Ta6Ni16Ga4Ge3 (I4/mmm), (110) surface, no spin by DFT (r2SCAN) → γ_surf 2.32 J/m²
PdZrGe (010) surface (Pnma, no. 62), slab thickness = 7.9 Å by MACE-MPA-0+D3(BJ) (machine-learned potential) → γ_surf 2.52 J/m²
NaLaC2O6 (010) surface (Pmc21, no. 26) by DFT (r2SCAN) → γ_surf 0.77 J/m²
HfSc2Ge2 (100) surface (P4/mbm, no. 127), slab thickness = 10.7 Å by DFT (PBEsol) → γ_surf 2.01 J/m²